{"compound": "RbInI₂", "space_group": "#166", "method": "r2SCAN+rVV10", "electron effective mass m* [m0]": 0.46}
{"compound": "Hf₆ON₂", "space_group": "#162", "method": "r2SCAN", "incompressibility [GPa]": 189}
{"compound": "SrRhGa", "space_group": "#129", "method": "r2SCAN", "electric field gradient (EFG) V_zz at strontium nuclei [×10²¹ V/m²]": -2.74, "electric field gradient asymmetry η at the strontium nucleus": 0.00, "size of the Sr NMR quadrupolar coupling C_Q [MHz]": 20.2, "max. NQR freq. (Sr) [MHz]": 3.37, "electric field gradient (EFG) V_zz at rhodium nuclei [×10²¹ V/m²]": 6.91, "electric field gradient asymmetry η at the rhodium nucleus": 0.00}
{"compound": "ordered HgS₀.₂₅Se₀.₅Te₀.₂₅", "space_group": "#123", "method": "PET-OMat-S (machine-learned potential)", "heat of formation [eV per atom]": 0.00}
{"compound": "Ga₄AlP₂N₂Sb", "space_group": "#44", "method": "r2SCAN+SOC", "remark": "doubtful: it includes the strain energy of another functional's geometry", "enthalpy of mixing ΔH_mix from the Imm2 end members Ga₄AlP₄Sb and Ga₄AlN₄Sb [meV/atom]": 71.86}
{"compound": "Fe3Pd2Pt", "space_group": "Cmmm", "method": "r2SCAN with spin-orbit coupling, self-consistent", "self-consistent r2SCAN magnetocrystalline anisotropy constant K [MJ/m³]": 2.04, "self-consistent r2SCAN magnetic anisotropy energy per magnetic atom [meV]": 0.352}
{"compound": "Mo₂O₃", "space_group": "#167", "method": "HSE06", "heat of formation [eV per atom]": -1.70}
{"compound": "BaSrPt", "space_group": "#107", "system": "on the lattice of BaSrCu", "method": "WC", "remark": "doubtful", "Fermi-surface average of v_F [10⁵ m/s]": 2.848}